Formula  Symmetry  Theory  Result
C$_{13}$H$_{9}$BCl$_{3}$N  P$\bar{1}$  r2SCAN+rVV10  closest C–H contact distance 1.08 Å; smallest carbon–carbon separation d$_{min}$ 1.36 Å; closest C–N contact distance 1.38 Å; closest B–N contact distance 1.59 Å; closest B–Cl contact distance 1.86 Å
W$_{2}$Ir$_{3}$Zn  P4/mmm  r2SCAN  closest Ir–Zn contact distance 2.66 Å; closest W–Ir contact distance 2.69 Å
RbMgZnF$_{6}$  Imma  r2SCAN  closest Zn–F contact distance 1.90 Å; closest Mg–F contact distance 1.93 Å; closest Rb–F contact distance 2.96 Å
Ta$_{3}$MoSe$_{2}$S$_{6}$  Imm2  r2SCAN+rVV10  closest Mo–S contact distance 2.42 Å; closest Ta–S contact distance 2.45 Å; closest Mo–Se contact distance 2.54 Å
EuGaSn  P6$_{3}$/mmc  r2SCAN  closest Ga–Sn contact distance 2.74 Å; closest Eu–Ga contact distance 3.06 Å; closest Eu–Sn contact distance 3.35 Å
CaNi4In6  I-42m  r2SCAN  smallest nickel–nickel separation d$_{min}$ 2.51 Å; closest Ni–In contact distance 2.56 Å; closest Ca–In contact distance 3.24 Å
CuNi2(SeO3)2Cl2  C2/m  r2SCAN+U+rVV10  closest Se–O contact distance 1.69 Å; closest Cu–O contact distance 1.94 Å; closest Ni–O contact distance 2.04 Å; closest Ni–Cl contact distance 2.36 Å
Rb3ErF6  Fm-3m  r2SCAN  closest Er–F contact distance 2.13 Å; closest Rb–F contact distance 2.62 Å
K$_{3}$MnCr$_{2}$Se$_{6}$  C2/m  r2SCAN  closest Mn–Se contact distance 2.55 Å; closest Cr–Se contact distance 2.58 Å; closest K–Se contact distance 3.21 Å
CoSeS  P2$_{1}$3  r2SCAN  closest Se–S contact distance 2.27 Å; closest Co–S contact distance 2.34 Å
Rb3UNp3Se8  R-3m  r2SCAN+rVV10  closest U–Se contact distance 2.89 Å; closest Np–Se contact distance 2.92 Å; closest Rb–Se contact distance 3.43 Å
Sr$_{2}$Al$_{7}$  P$\bar{3}$m1  r2SCAN  smallest aluminum–aluminum separation d$_{min}$ 2.69 Å; closest Sr–Al contact distance 3.29 Å
A-site-ordered perovskite NdCu3Ru4O12  -  r2SCAN+U  closest Cu–O contact distance 1.97 Å; closest Ru–O contact distance 2.00 Å; closest Nd–O contact distance 2.62 Å
FrNa$_{4}$I$_{5}$  C2/m  r2SCAN+rVV10  closest Na–I contact distance 3.11 Å; closest Fr–I contact distance 3.79 Å
Cu$_{4}$Ag  P4/nmm  r2SCAN  smallest copper–copper separation d$_{min}$ 2.48 Å; smallest silver–silver separation d$_{min}$ 2.72 Å
AlSb  P42/mnm  r2SCAN+rVV10  closest Al–Sb contact distance 2.65 Å